First-principles data

Calculations on trigonal LiGaN(0001) surface (P3̄m1) with r2SCAN meta-GGA yield a surface energy of 0.38 J/m². Calculations on tetragonal Ta₂Nb₂Ru(001) surface (I4/mmm) (t_film = 16.3 Å) with HISS (remark: doubtful: it includes the strain energy of another functional's geometry) yield a surface energy of 3.59 J/m².